With r2SCAN+rVV10, we obtain for the tetragonal silver gallium sulfide (101)/cubic aluminum antimonide (110) interface a work of separation of 0.876 J/m², a shortest distance across of 2.29 Å and an interface dipole of 0.166 eV.
Calculations on the orthorhombic Sr2SnS4(010)/trigonal hafnium diselenide (0001) interface with r2SCAN+rVV10 yield a work of separation of 0.266 J/m², a shortest distance across of 3.19 Å and an interface dipole of -0.361 eV.
Calculations on the orthorhombic germanium selenide (100)/orthorhombic tin sesquisulfide (001) interface with r2SCAN+rVV10 yield a work of separation of 0.309 J/m², a shortest distance across of 3.10 Å and an interface dipole of 0.00822 eV.
With r2SCAN+rVV10, we obtain for the cubic zirconia(111)/tetragonal magnesium fluoride (100) interface a work of separation of 1.17 J/m², a shortest distance across of 1.98 Å and an interface dipole of -0.56 eV.
With r2SCAN+rVV10, we obtain for P63/mmc WSe2(0001) on Pm-3m RbAu(110) a work of separation of 0.389 J/m², a shortest distance across of 3.40 Å and an interface dipole of 0.687 eV.
With r2SCAN+rVV10, we obtain for the hexagonal indium nitride (10-10)/tetragonal SmSF(001) interface a work of separation of 0.871 J/m², a shortest distance across of 2.44 Å and an interface dipole of -1.69 eV.
With r2SCAN+rVV10, we obtain for P63/mmc Li3P(0001) on I41/a CaWO4(001) a work of separation of 0.642 J/m², a shortest distance across of 1.87 Å and an interface dipole of -0.442 eV.
Calculations on the NaCl-type thulium nitride (100)/tetragonal calcium molybdate (001) interface with r2SCAN+rVV10 yield a work of separation of 0.73 J/m², a shortest distance across of 2.30 Å and an interface dipole of -0.65 eV.
Calculations on the tetragonal niobium phosphide (101)/cubic cadmium sulfide (110) interface with r2SCAN+rVV10 (remark: this method failed a lab check: work of separation) yield a work of separation of 1.66 J/m².
With r2SCAN+rVV10, we obtain for the cubic vanadium nitride (100)/CsCl-type VTc(110) interface a work of separation of 3.17 J/m², a shortest distance across of 2.07 Å and a contact potential of -1.19 eV.
With r2SCAN+rVV10, we obtain for the face-centered cubic silver(111)/cubic beryllium selenide (111)A interface, coincidence cell 3 (remark: this method failed a lab check: work of separation) a work of separation of 0.660 J/m².
With r2SCAN+rVV10, we obtain for the tetragonal AgLaOS(001)/tetragonal zinc gallium telluride (001) interface, coincidence cell 2 a work of separation of 1.51 J/m², a shortest distance across of 2.26 Å and an interface dipole of -0.269 eV.
Calculations on Cmcm ZrSi(010) on Fm-3m ZrB12(100) with r2SCAN+rVV10 yield a work of separation of 3.39 J/m², a shortest distance across of 2.15 Å and a contact potential of -0.31 eV.
With r2SCAN+rVV10, we obtain for molybdenum(110) in contact with orthorhombic perovskite-structured calcium titanate (001) (remark: this method failed a lab check: a work of adhesion's change between two substrates) a work of separation of 1.96 J/m², a work of adhesion (at most twice the metal's surface energy) of 1.96 J/m² and a contact angle of 115 degrees.
With r2SCAN+rVV10, we obtain for gold(111) in contact with scheelite-structured barium tungstate (101) (remark: this method failed a lab check: a work of adhesion's change between two substrates) a work of separation of 0.46 J/m², a work of adhesion (at most twice the metal's surface energy) of 0.46 J/m² and a contact angle of 129 degrees.
Calculations on Pnma SnS(100) on F-43m GaP(110) with r2SCAN+rVV10 yield a work of separation of 0.418 J/m², a shortest distance across of 2.31 Å and an interface dipole of -0.817 eV.
With r2SCAN+rVV10, we obtain for the trigonal CaMg2Sb2(0001)/hexagonal BaAgSb(11-20) interface a work of separation of 0.90 J/m², a shortest distance across of 2.81 Å and an interface dipole of 0.09 eV.
With r2SCAN+rVV10, we obtain for the orthorhombic V2B3(010)/cubic V3Sn(100) interface a work of separation of 4.71 J/m², a shortest distance across of 2.21 Å and a contact potential of 0.13 eV.
With r2SCAN+rVV10, we obtain for the hexagonal vanadium aluminum carbide (0001)/B32 LiGa(111) interface a work of separation of 2.38 J/m², a shortest distance across of 2.46 Å and a contact potential of 1.75 eV.
Calculations on the body-centered cubic sodium(100)/orthorhombic perovskite SrNbO3(010) interface with r2SCAN+rVV10 yield a work of separation of 0.969 J/m², a shortest distance across of 2.53 Å and a contact potential of 0.722 eV.
Calculations on Pnma PtSi(011) on Fdd2 PtF4(110) with r2SCAN+rVV10 (remark: this method failed a lab check: work of separation) yield a work of separation of 3.02 J/m².
Calculations on the hexagonal tantalum disilicide (10-10)/tetragonal Ti5Si4(101) interface with r2SCAN+rVV10 yield a work of separation of 3.64 J/m², a shortest distance across of 2.36 Å and a contact potential of -0.64 eV.
With r2SCAN+rVV10, we obtain for the tetragonal tellurium dioxide (100)/tetragonal Zr3GeO8(001) interface a work of separation of 0.67 J/m², a shortest distance across of 2.25 Å and an interface dipole of -0.62 eV.
Calculations on Pnnm FeSe2(001) on Fdd2 Au2O3(010) with r2SCAN+rVV10 yield a work of separation of 1.75 J/m², a shortest distance across of 1.89 Å and an interface dipole of -1.51 eV.